Q: What does HSE06+D3(BJ) give for ZrSi3S8 in P2/m (remark: doubtful: it includes the strain energy of another functional's geometry)?
A: The energy relative to the P-3m1 order is -21.67 meV/atom.

Q: What does DFT-r2SCAN give for MgTiCu<sub>4</sub>Ga<sub>2</sub> intermetallic in P4/mmm, tetragonal?
A: The shear modulus is 45.4 GPa, the Young's modulus is 121 GPa, the Poisson ratio is 0.34, the density is 7.17 g/cm³, the hydrostatic bulk modulus is 124 GPa and the universal anisotropy index is 3.8.

Q: What does DFT-r2SCAN give for ordered W<sub>0.5</sub>Mo<sub>0.5</sub>O<sub>3</sub> in R3m, rhombohedral?
A: The mean Bader charge (W) is 3.15 e, the mean Bader charge (Mo) is 2.93 e and the mean Bader charge (O) is -1.01 e.

Task: estimate the DFT-r2SCAN result for WFe<sub>2</sub>Pt intermetallic in I-4m2, tetragonal.
Answer: unscreened plasma energy of free electrons 3.95 eV, least unscreened plasma energy over polarisations 3.30 eV, sunlight absorbed by an opaque piece 42 %, daylight through a 10 nm film 15 %, width of hyperbolic range 0.00 eV and mean interband ε2 from 800 to 2500 nm 40